First-principles data

Compound  Symmetry  System  Functional  Mean IS (vs. CaSnO<sub>3</sub> or SnO<sub>2</sub>) [mm/s]
Sn<sub>2</sub>Cr  Fddd  119Sn Mössbauer spectrum  r²SCAN  2.36